DFT results

1. CaNiPaS₄ (P2₁/m): DFT-r2SCAN energy above hull 66 meV/atom, cohesive energy 5.18 eV/atom, states at Fermi level 0.22 per eV per atom, unenhanced Sommerfeld coefficient 3.64 mJ/(mol K²), density 5.49 g/cm³, formation energy with spin-orbit coupling -1.619 eV/atom
2. Sc₂CuAu (Fm3̄m): DFT-r2SCAN energy above hull 7 meV/atom, cohesive energy 4.41 eV/atom, states at Fermi level 0.58 per eV per atom, unenhanced Sommerfeld coefficient 5.44 mJ/(mol K²), density 7.97 g/cm³, formation energy with spin-orbit coupling -0.595 eV/atom
3. NbCo (R3̄m): DFT-r2SCAN energy above hull 53 meV/atom, cohesive energy 5.65 eV/atom, states at Fermi level 0.88 per eV per atom, unenhanced Sommerfeld coefficient 4.16 mJ/(mol K²), density 8.94 g/cm³
4. NbMnP (P2₁/m): DFT-r2SCAN energy above hull 19 meV/atom, cohesive energy 5.19 eV/atom, states at Fermi level 0.45 per eV per atom, unenhanced Sommerfeld coefficient 3.21 mJ/(mol K²), density 7.33 g/cm³
5. FeIr₂Pt (P2/m): DFT-r2SCAN energy above hull 51 meV/atom, cohesive energy 6.28 eV/atom, states at Fermi level 0.73 per eV per atom, unenhanced Sommerfeld coefficient 6.88 mJ/(mol K²), density 18.73 g/cm³, formation energy with spin-orbit coupling -0.127 eV/atom
6. IrV₅Te₁₂ (Cm): r2SCAN+rVV10 energy above hull 101 meV/atom, cohesive energy 3.87 eV/atom, states at Fermi level 0.34 per eV per atom, unenhanced Sommerfeld coefficient 14.6 mJ/(mol K²), density 7.00 g/cm³, formation energy with spin-orbit coupling -0.408 eV/atom
7. TaVCrRu (F4̄3m): DFT-r2SCAN energy above hull 82 meV/atom, cohesive energy 5.81 eV/atom, states at Fermi level 0.32 per eV per atom, unenhanced Sommerfeld coefficient 3.04 mJ/(mol K²), density 11.4 g/cm³, formation energy with spin-orbit coupling -0.214 eV/atom
8. Cu₃Ag₄ (I4/mmm): DFT-r2SCAN energy above hull 82 meV/atom, cohesive energy 3.23 eV/atom, states at Fermi level 0.27 per eV per atom, unenhanced Sommerfeld coefficient 4.48 mJ/(mol K²), density 9.97 g/cm³
9. CoPtCu (P4/nmm): DFT-r2SCAN energy above hull 60 meV/atom, cohesive energy 4.86 eV/atom, states at Fermi level 0.54 per eV per atom, unenhanced Sommerfeld coefficient 3.78 mJ/(mol K²), density 13.89 g/cm³, formation energy with spin-orbit coupling -0.079 eV/atom
10. Sc₃HfC₂S₂ (P3m1): DFT-r2SCAN energy above hull 61 meV/atom, cohesive energy 6.49 eV/atom, states at Fermi level 0.26 per eV per atom, unenhanced Sommerfeld coefficient 4.96 mJ/(mol K²), density 5.48 g/cm³, formation energy with spin-orbit coupling -1.542 eV/atom
11. Mg₃Ag₂Al₄ (C2/m): DFT-r2SCAN energy above hull 120 meV/atom, cohesive energy 2.80 eV/atom, states at Fermi level 0.28 per eV per atom, unenhanced Sommerfeld coefficient 6.03 mJ/(mol K²), density 3.87 g/cm³
12. NaPu₂F₈ (P1̄): r2SCAN+U energy above hull 15 meV/atom, states at Fermi level 0.64 per eV per atom, unenhanced Sommerfeld coefficient 16.6 mJ/(mol K²), density 7.28 g/cm³, states at Fermi level with spin-orbit coupling 0.66 per eV per atom
13. V₄Ni₂Rh₃ (C2/m): DFT-r2SCAN energy above hull 78 meV/atom, cohesive energy 5.22 eV/atom, states at Fermi level 0.91 per eV per atom, unenhanced Sommerfeld coefficient 19.26 mJ/(mol K²), density 9.07 g/cm³
14. La2IrAu3Ga4 (P-4m2): DFT-r2SCAN energy above hull 38 meV/atom, cohesive energy 4.40 eV/atom, states at Fermi level 0.48 per eV per atom, unenhanced Sommerfeld coefficient 11.4 mJ/(mol K²), density 10.98 g/cm³, formation energy with spin-orbit coupling -0.760 eV/atom
15. MgPd₅S (P4/mmm): DFT-r2SCAN energy above hull 30 meV/atom, cohesive energy 4.04 eV/atom, states at Fermi level 0.35 per eV per atom, unenhanced Sommerfeld coefficient 5.81 mJ/(mol K²), density 9.16 g/cm³
16. AgIrO₃ (P1̄): DFT-r2SCAN energy above hull 57 meV/atom, cohesive energy 4.28 eV/atom, states at Fermi level 0.25 per eV per atom, unenhanced Sommerfeld coefficient 2.95 mJ/(mol K²), density 8.76 g/cm³, formation energy with spin-orbit coupling -0.607 eV/atom
17. Hf₃Zr₃MnSn₂ (P6̄2m): DFT-r2SCAN energy above hull 95 meV/atom, cohesive energy 5.40 eV/atom, states at Fermi level 0.80 per eV per atom, unenhanced Sommerfeld coefficient 17.01 mJ/(mol K²), density 9.50 g/cm³, formation energy with spin-orbit coupling -0.303 eV/atom
18. Mo₆Mn₆P₇ (P6̄): DFT-r2SCAN energy above hull 0.0 meV/atom, cohesive energy 4.61 eV/atom, states at Fermi level 0.39 per eV per atom, unenhanced Sommerfeld coefficient 17.5 mJ/(mol K²), density 7.15 g/cm³
19. CaSnSe₂ (P4/mmm): r2SCAN+rVV10 energy above hull 24 meV/atom, cohesive energy 4.15 eV/atom, states at Fermi level 0.002 per eV per atom, unenhanced Sommerfeld coefficient 0.024 mJ/(mol K²), density 4.98 g/cm³, formation energy with spin-orbit coupling -1.377 eV/atom
20. Ta₃GaN (Cmcm): DFT-r2SCAN energy above hull 48 meV/atom, cohesive energy 7.02 eV/atom, states at Fermi level 0.38 per eV per atom, unenhanced Sommerfeld coefficient 4.45 mJ/(mol K²), density 14.59 g/cm³, formation energy with spin-orbit coupling -0.724 eV/atom
21. VMn3Ru4 (Pmmm): DFT-r2SCAN energy above hull 0.0 meV/atom, cohesive energy 5.15 eV/atom, states at Fermi level 0.52 per eV per atom, unenhanced Sommerfeld coefficient 9.68 mJ/(mol K²), density 9.57 g/cm³
22. Mn₅Al (Cmmm): DFT-r2SCAN energy above hull 24 meV/atom, cohesive energy 3.39 eV/atom, states at Fermi level 0.63 per eV per atom, unenhanced Sommerfeld coefficient 9.00 mJ/(mol K²), density 6.05 g/cm³
23. Y₆Fe (Pnma): DFT-r2SCAN energy above hull 119 meV/atom, cohesive energy 4.08 eV/atom, states at Fermi level 0.77 per eV per atom, unenhanced Sommerfeld coefficient 12.74 mJ/(mol K²), density 4.57 g/cm³
24. Sn₂Te₃ (R3̄m): r2SCAN+rVV10 energy above hull 0.0 meV/atom, cohesive energy 3.12 eV/atom, states at Fermi level 0.45 per eV per atom, unenhanced Sommerfeld coefficient 5.30 mJ/(mol K²), density 6.50 g/cm³, formation energy with spin-orbit coupling -0.230 eV/atom
25. Ca₄IrBi (C2/c): DFT-r2SCAN energy above hull 36 meV/atom, cohesive energy 3.58 eV/atom, states at Fermi level 0.41 per eV per atom, unenhanced Sommerfeld coefficient 5.76 mJ/(mol K²), density 5.05 g/cm³, formation energy with spin-orbit coupling -0.603 eV/atom
26. Ni2RhAu (P4/mmm): DFT-r2SCAN energy above hull 74 meV/atom, cohesive energy 4.47 eV/atom, states at Fermi level 0.78 per eV per atom, unenhanced Sommerfeld coefficient 7.40 mJ/(mol K²), density 13.07 g/cm³, formation energy with spin-orbit coupling 0.061 eV/atom
27. Sr₅Pd₂Ag (I4/mcm): DFT-r2SCAN energy above hull 5 meV/atom, cohesive energy 2.92 eV/atom, states at Fermi level 0.70 per eV per atom, unenhanced Sommerfeld coefficient 13.28 mJ/(mol K²), density 4.76 g/cm³
28. Ti₂Ta₄C₃S₃ (C2/c): DFT-r2SCAN energy above hull 51 meV/atom, cohesive energy 7.14 eV/atom, states at Fermi level 0.30 per eV per atom, unenhanced Sommerfeld coefficient 8.5 mJ/(mol K²), density 9.93 g/cm³, formation energy with spin-orbit coupling -1.063 eV/atom
29. LaMgCuAg (F-43m): DFT-r2SCAN energy above hull 75 meV/atom, cohesive energy 3.26 eV/atom, states at Fermi level 1.07 per eV per atom, unenhanced Sommerfeld coefficient 10.12 mJ/(mol K²), density 6.29 g/cm³
30. Y₃Mg₂Cu₃ (P6₃/mcm): DFT-r2SCAN energy above hull 30 meV/atom, cohesive energy 3.63 eV/atom, states at Fermi level 0.68 per eV per atom, unenhanced Sommerfeld coefficient 12.72 mJ/(mol K²), density 4.94 g/cm³
31. Ti3TaNb (C2/m): DFT-r2SCAN energy above hull 70 meV/atom, cohesive energy 5.62 eV/atom, states at Fermi level 1.20 per eV per atom, unenhanced Sommerfeld coefficient 14.10 mJ/(mol K²), density 7.87 g/cm³, formation energy with spin-orbit coupling 0.065 eV/atom
32. Mg3ZrIr4 (P4/mmm): DFT-r2SCAN energy above hull 7 meV/atom, cohesive energy 5.53 eV/atom, states at Fermi level 0.32 per eV per atom, unenhanced Sommerfeld coefficient 6.00 mJ/(mol K²), density 12.52 g/cm³, formation energy with spin-orbit coupling -0.589 eV/atom